Crystal & Space group & Functional & Unit cell volume (20 atoms) [Å³] \\
\hline
ScTi$_2$BiO$_6$ & I4mm & PET-OMat-S (machine-learned potential) & 295.3 \\